DFT results

crystal & space group & method & remark & result \\
\hline
ordered Ge₀.₁₈₇₅Si₀.₈₁₂₅ & P1 & r2SCAN + SOC & The undoped crystal's own electrons and holes change the coefficient by 10 μV/K or more up to 10¹⁹ per cm³ at 900 K, and the second set's often at heavier doping and lower temperature too. Those values hang on the gap, and on giving electrons and holes the same relaxation time. r2SCAN usually makes a gap too narrow. HSE06 gives these bands a gap of 1.07 eV & intrinsic conductivity per unit relaxation time (σ/τ) at T = 600 K 0.0096 ×10¹⁸ per Ω m s; intrinsic conductivity per unit relaxation time (σ/τ) at T = 900 K 0.19 ×10¹⁸ per Ω m s \\
Ag₂Ga₂Te₃Se & C2 & HSE06 + SOC & - & intrinsic conductivity per unit relaxation time (σ/τ) at T = 600 K 4.7e-05 ×10¹⁸ per Ω m s; intrinsic conductivity per unit relaxation time (σ/τ) at T = 900 K 0.0035 ×10¹⁸ per Ω m s \\
half-Heusler TiPdSn & - & r2SCAN + SOC & The undoped crystal's own electrons and holes change the coefficient by 10 μV/K or more up to 10¹⁹ per cm³ at 600 K and up to 10²⁰ at 900 K, and the second set's often at heavier doping and lower temperature too. Those values, of which some even have their sign reversed, hang on the gap, and on giving electrons and holes the same relaxation time. HSE06 gives these bands a gap of 0.71 eV & intrinsic conductivity per unit relaxation time (σ/τ) at T = 300 K 0.00018 ×10¹⁸ per Ω m s; intrinsic conductivity per unit relaxation time (σ/τ) at T = 600 K 0.083 ×10¹⁸ per Ω m s; intrinsic conductivity per unit relaxation time (σ/τ) at T = 900 K 0.83 ×10¹⁸ per Ω m s \\
Ba₂Pt₃O₈ & C2/m & r2SCAN + SOC & The undoped crystal's own electrons and holes change the coefficient by 10 μV/K or more up to 10¹⁸ per cm³ at 900 K, and the second set's often at heavier doping and lower temperature too. Those values hang on the gap, and on giving electrons and holes the same relaxation time. r2SCAN usually makes a gap too narrow. HSE06 gives these bands a gap of 2.56 eV & intrinsic conductivity per unit relaxation time (σ/τ) at T = 600 K 8.2e-05 ×10¹⁸ per Ω m s; intrinsic conductivity per unit relaxation time (σ/τ) at T = 900 K 0.0060 ×10¹⁸ per Ω m s \\
Sb₂SeS₂ & Pnma & r2SCAN + SOC & The undoped crystal's own electrons and holes change the coefficient by 10 μV/K or more up to 10¹⁸ per cm³ at 600 K and up to 10¹⁹ at 900 K, and the second set's often at heavier doping and lower temperature too. Those values, of which some even have their sign reversed, hang on the gap, and on giving electrons and holes the same relaxation time. r2SCAN usually makes a gap too narrow. HSE06 gives these bands a gap of 0.73 eV & intrinsic electrical conductivity in the a direction divided by the relaxation time at 300 K 4.5e-05 ×10¹⁸ per Ω m s; intrinsic electrical conductivity in the a direction divided by the relaxation time at 600 K 0.020 ×10¹⁸ per Ω m s; intrinsic electrical conductivity in the a direction divided by the relaxation time at 900 K 0.17 ×10¹⁸ per Ω m s; σbb/τ at zero doping and T = 300 K 0.00024 ×10¹⁸ per Ω m s; σbb/τ at zero doping and T = 600 K 0.14 ×10¹⁸ per Ω m s; σbb/τ at zero doping and T = 900 K 1.6 ×10¹⁸ per Ω m s \\
Ba₂Sb₂O₂Se₃ & C2/m & r2SCAN + SOC & The undoped crystal's own electrons and holes change the coefficient by 10 μV/K or more up to 10¹⁸ per cm³ at 900 K, and the second set's often at heavier doping and lower temperature too. Those values hang on the gap, and on giving electrons and holes the same relaxation time. r2SCAN usually makes a gap too narrow. HSE06 gives these bands a gap of 1.39 eV & σ/τ in the direction of maximum conductivity at zero doping and T = 600 K 0.00042 ×10¹⁸ per Ω m s; σ/τ in the direction of maximum conductivity at zero doping and T = 900 K 0.028 ×10¹⁸ per Ω m s; σ2/τ (undoped, 600 K) 0.00019 ×10¹⁸ per Ω m s; σ2/τ (undoped, 900 K) 0.012 ×10¹⁸ per Ω m s; smallest eigenvalue of the σ/τ tensor at zero doping and 600 K 3.5e-05 ×10¹⁸ per Ω m s; smallest eigenvalue of the σ/τ tensor at zero doping and 900 K 0.0021 ×10¹⁸ per Ω m s \\
Bi₄SiSe₇ & P3̄m1 & r2SCAN + SOC & The undoped crystal's own electrons and holes change the coefficient by 10 μV/K or more up to 10¹⁹ per cm³ at 300 K, up to 10²⁰ at 600 K and up to 10²¹ at 900 K, and the second set's often at heavier doping and lower temperature too. Those values, of which some even have their sign reversed, hang on the gap, and on giving electrons and holes the same relaxation time. r2SCAN usually makes a gap too narrow. HSE06 gives these bands a gap of 0.22 eV & intrinsic electrical conductivity in the a direction divided by the relaxation time at 300 K 0.27 ×10¹⁸ per Ω m s; intrinsic electrical conductivity in the a direction divided by the relaxation time at 600 K 2.1 ×10¹⁸ per Ω m s; intrinsic electrical conductivity in the a direction divided by the relaxation time at 900 K 4.9 ×10¹⁸ per Ω m s \\
MgNb₄O₁₀ & P1 & r2SCAN + SOC & The undoped crystal's own electrons and holes change the coefficient by 10 μV/K or more up to 10¹⁹ per cm³ at 600 K and up to 10²⁰ at 900 K, and the second set's often at heavier doping and lower temperature too. Those values, of which some even have their sign reversed, hang on the gap, and on giving electrons and holes the same relaxation time. r2SCAN usually makes a gap too narrow. HSE06 gives these bands a gap of 1.26 eV & smallest eigenvalue of the σ/τ tensor at zero doping and 300 K 3.6e-05 ×10¹⁸ per Ω m s; smallest eigenvalue of the σ/τ tensor at zero doping and 600 K 0.014 ×10¹⁸ per Ω m s; smallest eigenvalue of the σ/τ tensor at zero doping and 900 K 0.11 ×10¹⁸ per Ω m s \\
InGeTe3 & R-3 & HSE06 + SOC & - & intrinsic electrical conductivity in the a direction divided by the relaxation time at 600 K 0.00070 ×10¹⁸ per Ω m s; intrinsic electrical conductivity in the a direction divided by the relaxation time at 900 K 0.032 ×10¹⁸ per Ω m s; c-axis electrical conductivity per relaxation time σ/τ of the undoped material at 600 K 0.00027 ×10¹⁸ per Ω m s; c-axis electrical conductivity per relaxation time σ/τ of the undoped material at 900 K 0.014 ×10¹⁸ per Ω m s \\
NaCdAs & Pnma & r2SCAN + SOC & The undoped crystal's own electrons and holes change the coefficient by 10 μV/K or more up to 10¹⁹ per cm³ at 300 K, up to 10¹⁹ at 600 K and up to 10²⁰ at 900 K, and the second set's often at heavier doping and lower temperature too. Those values, of which some even have their sign reversed, hang on the gap, and on giving electrons and holes the same relaxation time. r2SCAN can close a real gap. HSE06 gives these bands a gap of 0.14 eV & c-axis electrical conductivity per relaxation time σ/τ of the undoped material at 600 K 1.0 ×10¹⁸ per Ω m s; c-axis electrical conductivity per relaxation time σ/τ of the undoped material at 900 K 2.2 ×10¹⁸ per Ω m s \\
Ag₅AsSe₄ & P1 & r2SCAN + SOC & The undoped crystal's own electrons and holes change the coefficient by 10 μV/K or more up to 10¹⁸ per cm³ at 900 K, and the second set's often at heavier doping and lower temperature too. Those values hang on the gap, and on giving electrons and holes the same relaxation time. r2SCAN usually makes a gap too narrow. HSE06 gives these bands a gap of 1.52 eV & σ/τ in the direction of maximum conductivity at zero doping and T = 600 K 0.00034 ×10¹⁸ per Ω m s; σ/τ in the direction of maximum conductivity at zero doping and T = 900 K 0.019 ×10¹⁸ per Ω m s; σ2/τ (undoped, 600 K) 0.00021 ×10¹⁸ per Ω m s; σ2/τ (undoped, 900 K) 0.012 ×10¹⁸ per Ω m s; smallest eigenvalue of the σ/τ tensor at zero doping and 600 K 0.00016 ×10¹⁸ per Ω m s; smallest eigenvalue of the σ/τ tensor at zero doping and 900 K 0.0096 ×10¹⁸ per Ω m s \\
YBiO₄ & I4₁/a & r2SCAN + SOC & The undoped crystal's own electrons and holes change the coefficient by 10 μV/K or more up to 10¹⁸ per cm³ at 900 K, and the second set's often at heavier doping and lower temperature too. Those values hang on the gap, and on giving electrons and holes the same relaxation time. r2SCAN usually makes a gap too narrow. HSE06 gives these bands a gap of 2.52 eV & intrinsic electrical conductivity in the a direction divided by the relaxation time at 900 K 0.0023 ×10¹⁸ per Ω m s; c-axis electrical conductivity per relaxation time σ/τ of the undoped material at 900 K 0.0020 ×10¹⁸ per Ω m s \\
RbYTe₂ & P6₃/mmc & r2SCAN + SOC & - & intrinsic electrical conductivity in the a direction divided by the relaxation time at 900 K 0.0022 ×10¹⁸ per Ω m s \\
BaPdAs₂ & Cmcm & HSE06 + SOC & - & intrinsic conductivity per unit relaxation time (σ/τ) at T = 300 K 280 ×10¹⁸ per Ω m s; intrinsic conductivity per unit relaxation time (σ/τ) at T = 600 K 280 ×10¹⁸ per Ω m s; intrinsic conductivity per unit relaxation time (σ/τ) at T = 900 K 280 ×10¹⁸ per Ω m s \\
ordered WSe₁.₅S₀.₅ & P6̄m2 & HSE06 + SOC & - & intrinsic conductivity per unit relaxation time (σ/τ) at T = 600 K 0.0037 ×10¹⁸ per Ω m s; intrinsic conductivity per unit relaxation time (σ/τ) at T = 900 K 0.072 ×10¹⁸ per Ω m s \\
Cu2HgSiSeS3 & Cm & r2SCAN + SOC & The undoped crystal's own electrons and holes change the coefficient by 10 μV/K or more up to 10¹⁸ per cm³ at 600 K and up to 10¹⁹ at 900 K, and the second set's often at heavier doping and lower temperature too. Those values, of which some even have their sign reversed, hang on the gap, and on giving electrons and holes the same relaxation time. r2SCAN usually makes a gap too narrow. HSE06 gives these bands a gap of 1.39 eV & σ/τ in the direction of maximum conductivity at zero doping and T = 300 K 2.8e-05 ×10¹⁸ per Ω m s; σ/τ in the direction of maximum conductivity at zero doping and T = 600 K 0.026 ×10¹⁸ per Ω m s; σ/τ in the direction of maximum conductivity at zero doping and T = 900 K 0.34 ×10¹⁸ per Ω m s; σ2/τ (undoped, 300 K) 2e-05 ×10¹⁸ per Ω m s; σ2/τ (undoped, 600 K) 0.022 ×10¹⁸ per Ω m s; σ2/τ (undoped, 900 K) 0.30 ×10¹⁸ per Ω m s \\